Simulation summary

Formula, Space group, Method, Electronic heat capacity coefficient γel (r2SCAN functional) [mJ/(mol K²)]
Y3GeSe2, Immm, r²SCAN with the coupling to phonons, 4.66
Sm₄RhTl, F4̄3m, r²SCAN with the coupling to phonons, 14.24
Sn₂Te₃, P3̄m1, r²SCAN with the coupling to phonons, 9.34
HfIrSi, Pnma, r²SCAN with the coupling to phonons, 7.57
α-MgPd3, I4/mmm, r²SCAN with the coupling to phonons, 14.02
TaV2C, P4/nmm, r²SCAN with the coupling to phonons, 13.26
Nb₂W₃Mo₄, P3̄m1, r²SCAN with the coupling to phonons, 11.78
Dy5AsSe5, C2/m, r²SCAN with the coupling to phonons, 8.77
LuMgPb, I4/mmm, r²SCAN with the coupling to phonons, 2.30
Tb₄As₃, I4̄3d, r²SCAN with the coupling to phonons, 27.17